{"formula": "SnGe₃Te₄", "sg": "Pmmm", "case": "(001)-oriented surface, half a plane of SnTe termination above GeTe", "xc": "r2SCAN+rVV10", "surface relaxation Δz of the outer Sn atoms (relative to the slab center, outward positive) [Å]": -0.19, "surface relaxation Δz of the outer Te atoms (relative to the slab center, outward positive) [Å]": -0.13}
{"formula": "Ge₂SiO₆", "sg": "C2/c", "case": "(100)-oriented surface, half a plane of Ge₂O₂ termination above 2 O", "xc": "r2SCAN meta-GGA", "surface relaxation Δz of the outer O atoms (relative to the slab center, outward positive) [Å]": -0.17, "surface relaxation Δz of the outer Ge atoms (relative to the slab center, outward positive) [Å]": -0.86}
{"formula": "TlNdTe₂", "sg": "R3̄m", "case": "(101̄4)-oriented surface, Te termination above TlNd", "xc": "r2SCAN+rVV10", "surface relaxation Δz of the outer Te atoms (relative to the slab center, outward positive) [Å]": 0.01}
{"formula": "CdZn₃Te₄", "sg": "P4̄3m", "case": "(210)-oriented surface, half a plane of CdZn termination above Te", "xc": "r2SCAN+rVV10", "surface relaxation Δz of the outer Cd atoms (relative to the slab center, outward positive) [Å]": -0.94, "surface relaxation Δz of the outer Zn atoms (relative to the slab center, outward positive) [Å]": -1.08}
{"formula": "LaPdCd₂", "sg": "Cmcm", "case": "(112)-oriented surface, PdCd termination above LaCd", "xc": "r2SCAN meta-GGA", "surface relaxation Δz of the outer Pd atoms (relative to the slab center, outward positive) [Å]": -0.24, "surface relaxation Δz of the outer Cd atoms (relative to the slab center, outward positive) [Å]": -0.14}
{"formula": "CaIn2O4", "sg": "Fd-3m", "case": "(100) surface, ending in half a plane of Ca over 2 O", "xc": "r2SCAN meta-GGA", "surface relaxation Δz of the outer Ca atoms (relative to the slab center, outward positive) [Å]": -0.78}
{"formula": "Ca₃AlP₃", "sg": "Pnma", "case": "(100)-oriented surface, P termination above Ca", "xc": "r2SCAN meta-GGA", "surface relaxation Δz of the outer P atoms (relative to the slab center, outward positive) [Å]": -0.05}
{"formula": "alpha-tin difluoride", "case": "(101̄)-oriented surface, F termination above F", "xc": "r2SCAN meta-GGA", "surface relaxation Δz of the outer F atoms (relative to the slab center, outward positive) [Å]": -1.32}
{"formula": "Nb(S₂)(P₂S₆)", "sg": "Cmce", "case": "(001)-oriented surface, S termination above 2 S", "xc": "r2SCAN+rVV10", "surface relaxation Δz of the outer S atoms (relative to the slab center, outward positive) [Å]": 0.03}
{"formula": "B2 zirconium cobalt", "case": "(110)-oriented surface, ZrCo termination above ZrCo", "xc": "r2SCAN meta-GGA", "surface relaxation Δz of the outer Zr atoms (relative to the slab center, outward positive) [Å]": 0.05, "surface relaxation Δz of the outer Co atoms (relative to the slab center, outward positive) [Å]": -0.26}
{"formula": "sulvanite-type Cu₃NbTe₄", "case": "(100)-oriented surface, half a plane of Cu termination above 2 Te", "xc": "r2SCAN+rVV10", "surface relaxation Δz of the outer Cu atoms (relative to the slab center, outward positive) [Å]": -0.36}
{"formula": "Ca₃Ag₄Ge₄", "sg": "Immm", "case": "(114)-oriented surface, Ag termination above Ge", "xc": "r2SCAN meta-GGA", "surface relaxation Δz of the outer Ag atoms (relative to the slab center, outward positive) [Å]": -0.63}